First-principles data

monoclinic Cs4HClBr2 (P2/m) | DFT-LDA | V/N 39 Å³/atom